{"formula": "Cd2HgS3", "sg": "No. 119", "xc": "PBEsol+D3", "cell volume V [Å³]": 287.8, "number of formula units Z": 2}
{"formula": "Cs3TeO3F3", "sg": "R3", "xc": "SevenNet-l3i5 (machine-learned potential)", "unit cell volume (hexagonal axes, Z = 3) [Å³]": 674.6, "volume per atom [Å³]": 22.49}
{"formula": "LiMgCl3", "sg": "No. 44", "xc": "r2SCAN+rVV10", "cell volume V (Z = 2) [Å³]": 199.0}
{"formula": "In2GaBP3Sb", "sg": "No. 38", "xc": "r2SCAN+SOC", "unit cell volume (Z = 2) [Å³]": 357.1, "volume per atom [Å³]": 22.32}
{"formula": "NiVFeO4", "sg": "No. 9", "xc": "PBE+U", "conventional cell volume (28 atoms) [Å³]": 311.1}
{"formula": "sodium lanthanum sulfide (NaLaS2)", "sg": "No. 160", "xc": "r2SCAN+rVV10", "volume of the conventional unit cell (hexagonal axes, 12 atoms) [Å³]": 313.2, "volume per atom [Å³]": 26.10}
{"formula": "Nb2Mo5", "sg": "No. 166", "xc": "PET-OMat-S (machine-learned potential)", "unit cell volume (hexagonal axes, Z = 3) [Å³]": 345.2, "volume per atom [Å³]": 16.44}
{"formula": "vanadium(III) oxide (V2O3)", "sg": "No. 2", "xc": "r2SCAN+U", "volume of the conventional unit cell (Z = 2) [Å³]": 107.0, "volume per atom [Å³]": 10.70}